r2SCAN gives V$_3$CrIr$_4$ (P4/mmm, No. 123) a volume of the unit cell (Z = 1) of 109.4 Å³ and a volume per atom of 13.67 Å³.
r2SCAN gives KReCl$_6$ (Fm$\bar{3}$m, No. 225) a volume of the conventional unit cell of 1277 Å³, a number of formula units Z of 4 and a volume per atom of 39.91 Å³.
r2SCAN predicts that Fe$_9$Rh$_7$ (Pm$\bar{3}$m, No. 221) has a conventional cell volume (Z = 1) of 211.7 Å³ and a volume per atom of 13.23 Å³.
MACE-MPA-0 (machine-learned potential) gives InGaPBi (P3m1, No. 156) a volume of the conventional unit cell (Z = 1) of 120.5 Å³.
PBEsol gives MgPd$_5$Te$_2$ (I4/mmm, No. 139) a cell volume V (Z = 2) of 306.2 Å³.
r2SCAN gives Ta$_2$BS$_2$ (P$\bar{3}$m1, No. 164) a cell volume V (Z = 1) of 85.65 Å³.
PBEsol predicts that YAgAl (Pnma, No. 62) has a unit cell volume (12 atoms) of 249.9 Å³ and a volume per atom of 20.82 Å³.
PBEsol gives Y$_2$Sc$_4$InGaC$_2$ (I4/mmm, No. 139) a unit-cell volume of 389.2 Å³ and a number of formula units Z of 2.
r2SCAN gives Y3NiZn2 (P2/m) a volume of the conventional unit cell (Z = 1) of 127.9 Å³ and a volume per atom of 21.31 Å³.
PBEsol gives Bi$_2$PbZrO$_6$ (Pmm2, No. 25) a unit-cell volume (10 atoms) of 171.6 Å³ and a volume per atom of 17.16 Å³.
PBE gives Ni$_3$AgCu$_2$In$_2$ (Pmm2, No. 25) a volume of the conventional unit cell of 115.6 Å³, a number of formula units Z of 1 and a volume per atom of 14.45 Å³.
r2SCAN predicts that CsRbBr$_2$F$_{12}$ (R$\bar{3}$m, No. 166) has a volume of the conventional unit cell (hexagonal axes, 48 atoms) of 829.3 Å³.
PET-OMAD-S (machine-learned potential) predicts that Pd$_2$LiBi (Fm$\bar{3}$m, No. 225) has a unit cell volume (Z = 4) of 268.3 Å³ and a volume per atom of 16.77 Å³.
PET-OMAD-S (machine-learned potential) gives defect chalcopyrite ZnGa2S4 (I-4) a unit cell volume (Z = 2) of 285.7 Å³.
r2SCAN gives Nb$_4$Co$_3$Ni$_3$Ti$_2$ (Pm, No. 6) a volume of the unit cell (12 atoms) of 162.9 Å³.
MACE-MPA-0 (machine-learned potential) predicts that Ca$_6$InGaO$_2$ (Fm$\bar{3}$m, No. 225) has a cell volume of 919.6 Å³, a number of atoms in the cell of 40 and a volume per atom of 22.99 Å³.
r2SCAN predicts that SrHf$_3$N$_4$ (R$\bar{3}$m, No. 166) has a volume of the unit cell (hexagonal axes, Z = 3) of 307.7 Å³.
PBEsol gives Cs5Rb19Te12 (P-62m) a cell volume (36 atoms) of 1722 Å³ and a volume per atom of 47.84 Å³.
r2SCAN gives Nb$_2$GaSi$_3$ (C2, No. 5) a unit cell volume of 180.0 Å³ and a number of atoms in the cell of 12.
Tersoff (force field) predicts that Ge$_2$Si (P3m1, No. 156) has a conventional cell volume (6 atoms) of 130.3 Å³ and a volume per atom of 21.71 Å³.
AM05 gives rhombohedral praseodymium aluminate a unit cell volume (hexagonal axes) of 320.1 Å³, a number of atoms in the cell of 30 and a volume per atom of 10.67 Å³.
LDA gives TiTaAl$_2$ (P4/mmm, No. 123) a unit cell volume (4 atoms) of 62.81 Å³ and a volume per atom of 15.70 Å³.
LDA predicts that Pt$_2$Cd (P$\bar{3}$m1, No. 164) has a unit cell volume (Z = 1) of 47.25 Å³.
r2SCAN gives Sr$_2$MgPt$_4$Al$_3$ (P$\bar{4}$m2, No. 115) a unit cell volume of 201.3 Å³, a number of formula units Z of 1 and a volume per atom of 20.13 Å³.